Calculated properties

ZrCo3Si2 (space group No. 191) by HSE => unit cell volume (Z = 1) 74.69 Å³, volume per atom 12.45 Å³
InSb by r²SCAN => unit cell volume (8 atoms) 281.7 Å³
MgSc3Ru2 (space group No. 123) by HSE => unit cell volume (Z = 1) 113.4 Å³
Au2Al (space group No. 62) by GGA-PBEsol => unit cell volume 194.4 Å³, number of formula units Z 4, volume per atom 16.20 Å³